Simulation summary

Y2RhNiAl in Imm2; r²SCAN; conventional cell volume 193.9 Å³; number of formula units Z 2